According to r2SCAN+rVV10, Bi2ZnSe4 [C2/m] has a unit-cell volume (Z = 4) of 730.8 Å³ and a volume per atom of 26.10 Å³.